Calculated properties

| formula | space group | theory | remark | α_V/3 (300 K) [ppm/°C] | average Grüneisen parameter at room temperature | isobaric heat capacity C_p at room temperature [J/(mol K)] | entropy at 298.15 K [J/(mol K)] |
|---|---|---|---|---|---|---|---|
| Hf3Ru4Si | Im-3m | PBEsol | - | 6.933 | 1.872 | 190.24 | 250.88 |
| B1 rubidium hydride (RbH) | - | LDA | doubtful | 29.12 | 0.995 | 38.90 | 60.64 |